CdHg₂Te₃ [C2]
functional: PBEsol
conventional cell volume: 358.8 Å³
number of atoms in the cell: 12

NiAg₄ [I4/mmm]
functional: EAM (force field)
volume of the unit cell (10 atoms): 161.3 Å³

smithsonite (zinc(II) carbonate)
functional: PBE
cell volume V (hexagonal axes, Z = 6): 293.4 Å³
volume per atom: 9.780 Å³

GdCu₂In [Fm3̄m]
functional: MS-PBEl
volume of the unit cell: 290.5 Å³
number of formula units Z: 4

PbCd4Se5 [Imm2]
functional: HSE06
unit cell volume: 619.0 Å³
number of atoms in the cell: 20
volume per atom: 30.95 Å³

La₂LuYO₆ [Pm]
functional: PBEsol
cell volume: 143.7 Å³
number of atoms in the cell: 10

InGeSbTe₄ [I4̄m2]
functional: PET-OMat-S (machine-learned potential)
unit cell volume (14 atoms): 445.6 Å³

Mg₂CdSe₃ [Cc]
functional: r2SCAN+rVV10
volume of the unit cell (Z = 4): 642.2 Å³
volume per atom: 26.76 Å³

cobalt monosilicide [Pnma]
functional: PET-OMat-S (machine-learned potential)
volume of the conventional unit cell (8 atoms): 93.59 Å³

Ca2IrPtN2 [Pmmm]
functional: r2SCAN
cell volume (Z = 1): 100.2 Å³

Ca₃Pd₄Sb₄ [Immm]
functional: r2SCAN
cell volume (22 atoms): 487.5 Å³

aluminium sulphide [C2/m]
functional: PBEsol
cell volume (20 atoms): 371.8 Å³

WMoN₂ [P6₃/mmc]
functional: PBEsol
unit cell volume: 79.34 Å³
number of atoms in the cell: 8
volume per atom: 9.917 Å³

Fe₂Au₇Cu₁₉ [P4mm]
functional: PBE
cell volume: 379.1 Å³
number of atoms in the cell: 28
volume per atom: 13.54 Å³

ReRh2 [Cmcm]
functional: AM05
cell volume V (Z = 4): 163.9 Å³
volume per atom: 13.66 Å³

caesium platinide [Fm3̄m]
functional: r2SCAN
unit-cell volume: 541.4 Å³
number of formula units Z: 4

TiTaRu4Al2 [P4/mmm]
functional: GAM
cell volume V: 114.6 Å³
number of atoms in the cell: 8

MgYAl [P63/mmc]
functional: r2SCAN
volume of the unit cell: 137.6 Å³
number of atoms in the cell: 6

indium sesquioxide [C2/m]
functional: PBEsol
unit cell volume (20 atoms): 269.0 Å³

HgAsP [P3m1]
functional: PBEsol
unit cell volume: 71.51 Å³
number of atoms in the cell: 3

ScHf₃C₂S₂ [P3m1]
functional: r2SCAN
unit cell volume (8 atoms): 119.7 Å³

Y₄AuZn [P4/mmm]
functional: MACE-MPA-0 (machine-learned potential)
cell volume (6 atoms): 161.5 Å³

AcLu₃O₄Se₂ [Cm]
functional: r2SCAN
unit-cell volume: 358.9 Å³
number of atoms in the cell: 20
volume per atom: 17.95 Å³

ZnO [F-43m]
functional: r2SCAN
unit cell volume: 94.36 Å³
number of atoms in the cell: 8